Sr8Fe3N8 (C2/m) / r2SCAN / states at the Fermi level: 0.19 per eV per atom
La2MoN3 (Immm) / r2SCAN / permittivity at 633 nm (ε1): 3.3 / permittivity at 633 nm (ε2): 11
calcium copper titanate (CaCu3Ti4O12) (Im-3) / r2SCAN / bulk over shear modulus: 1.86 / longitudinal sound speed: 8.80 km/s / transverse sound speed: 4.92 km/s / mean sound speed: 5.48 km/s / Debye temperature: 755 K / minimum lattice thermal conductivity: 2.2 W/(m K)
WC-type niobium nitride, electrons / r2SCAN with spin–orbit coupling (remark: The undoped crystal's own electrons and holes change the coefficient by 10 μV/K or more up to 10²¹ per cm³ at 300 K, up to 10²¹ at 600 K and up to 10²¹ at 900 K, and the second set's often at heavier doping and lower temperature too. Those values, of which some even have their sign reversed, hang on the overlap, and on giving electrons and holes the same relaxation time. r2SCAN can close a real gap. HSE06 gives these bands no gap) / highest power factor over relaxation time (300 K): 1.4 ×10¹⁰ W/(m K² s) / highest power factor over relaxation time (600 K): 2.9 ×10¹⁰ W/(m K² s) / highest power factor over relaxation time (900 K): 2.5 ×10¹⁰ W/(m K² s)
AgCd2AlO4 (I-42m), (001) surface, ending in half a plane of Cd over 2 O / r2SCAN / outer atoms move out from slab middle (Cd): -0.76 Å
zinc-blende BeS (F-43m), N on S's site / r2SCAN with HSE06 band edges (remark: further charges may be stable) / transition level above valence band (0/-1): 0.61 eV / transition level below conduction band (0/-1): 3.48 eV
HfTi2Al2, (100) film, about 7 Å thick (on the ordered crystal's own axes), with In for the outermost Al / MS1 / work function: 4.0 eV
Mg3RhBi (Pmma) / r2SCAN / interband ε2 (0.5 eV): 41 / interband ε2 (0.75 eV): 25 / interband ε2 (1 eV): 16 / interband ε2 (1.25 eV): 19 / interband ε2 (1.5 eV): 19 / interband ε2 (2 eV): 16
Lu2MoO6 (I-42m) / r2SCAN / elastic constant (C11): 182 GPa / elastic constant (C12): 128 GPa / elastic constant (C13): 111 GPa / elastic constant (C33): 237 GPa / elastic constant (C44): 40.9 GPa / elastic constant (C66): 99.8 GPa
Ti4AgAu (P4/mmm) / r2SCAN / interband ε2 (0.5 eV): 36 / interband ε2 (0.75 eV): 42 / interband ε2 (1 eV): 33 / interband ε2 (1.25 eV): 28 / interband ε2 (1.5 eV): 39 / interband ε2 (2 eV): 26
BaAg2Te2 (P-1) / r2SCAN+rVV10 / nearest neighbours (Ag–Te): 2.83 Å / nearest neighbours (Ba–Te): 3.37 Å
La4Ir2Ge (I-42d) / r2SCAN / absorption of a small sphere in water (400 to 700 nm): 14 μm²/μm³ / absorption of a small sphere in water (700 to 1350 nm): 4.4 μm²/μm³
Ho5PdSb2 (Pnma) / r2SCAN+rVV10 / net spin moment without 4f moments (with spin-orbit coupling): 0.89 μB per formula unit
P63/mmc tantalum disulfide (0001)/Fm-3m silver (111) / r2SCAN+rVV10 / work of separation: 1.29 J/m² / shortest distance across: 2.60 Å / contact potential: 1.67 eV
Cs2Ce2PaS6 (C2/m) / r2SCAN+rVV10 / hole mass (along a): 9.3 m_e / hole mass (along b): 11 m_e
MnTi4(PO4)6 (R-3) / r2SCAN+U / isochoric specific heat at 298 K: 0.689 J/(g K)
Sc5Si4 (Pnma) / r2SCAN / mean energy of a set of vacancies: 1.49 eV
Sr2PdSi (R3m) / r2SCAN+rVV10 / mean Bader basin volume (Sr): 36.4 Å³ / mean Bader basin volume (Pd): 28.8 Å³ / mean Bader basin volume (Si): 29.2 Å³
MoW2Ge (Ama2) / r2SCAN / energy of formation: 0.1 eV/atom
C5H6Br2N2O2 (Pnma) / r2SCAN+rVV10 / mean electron mass: 2.40 m_e
SrZrN2 (R-3m), holes / HSE06 with spin–orbit coupling / Seebeck coefficient at 900 K (doping 1e+18 per cm³): 640 μV/K / Seebeck coefficient at 900 K (doping 1e+19 per cm³): 459 μV/K / Seebeck coefficient at 900 K (doping 1e+20 per cm³): 272 μV/K / Seebeck coefficient at 900 K (doping 1e+21 per cm³): 145 μV/K
Hg4BeSe5 (I-4) / r2SCAN+rVV10 / mean phonon frequency: 141 cm-1 / Debye temperature of the mean phonon frequency: 271 K / widest phonon gap: 236 cm-1 / zero point energy: 26.3 meV/atom / isochoric specific heat at 298 K: 0.195 J/(g K)
Ba3PtZn3 (C2/m) / r2SCAN / states at the Fermi level per eV per atom of its element (Ba 5d): 0.84 / states at the Fermi level per eV per atom of its element (Pt 5d): 0.14 / states at the Fermi level per eV per atom of its element (Zn 3d): 0.005
VNi2Si (P21/m), at 15 GPa / WC / density of states within about 0.2 eV of the Fermi level: 0.663 states/eV per atom